{"formula": "La2Co2O5", "sg": "Pnma", "case": "double counting: following, kelvin: 600", "xc": "PBEsol+DMFT at 600 K", "proportion of states on the magnetic ions at the poorer edge of the DMFT band gap, defined as 0 if the gap is absent or set by a broad band [%]": 58}